We ran band alignment in G0W0 (on r2SCAN's bands) on the (103) lanthanum oxytelluride surface [I4/mmm] (remark: about 2.0 eV more on a face of like energy) and found that its surface ionisation energy by G0W0 at the most stable face is 5.08 eV and its surface electron affinity by G0W0 is 1.75 eV.
When the (101) tetragonal BIT surface is calculated with band alignment in G0W0 (on r2SCAN's bands) (remark: a learned potential puts a cut that couldn't be used 0.13 J/m² lower; the crystal distorts in a learned potential), the surface ionisation energy by G0W0 at the most stable face is 6.09 eV and the surface electron affinity by G0W0 at the most stable face is 3.34 eV.